{"formula": "B14CrMg", "sg": "Imma, No. 74", "xc": "r²SCAN", "V_zz(Mg) [×10²¹ V/m²]": 1.58, "quadrupole asymmetry parameter for magnesium": 0.81, "Mg NQCC (absolute value) [MHz]": 7.61, "highest nuclear quadrupole resonance frequency of magnesium [MHz]": 2.08, "V_zz(Cr) [×10²¹ V/m²]": -5.52, "quadrupole asymmetry parameter for chromium": 0.28}
{"formula": "As2GeSe2Te2", "sg": "R-3m, No. 166", "xc": "r²SCAN+D4", "net spin moment [μ_B/atom]": 0.00}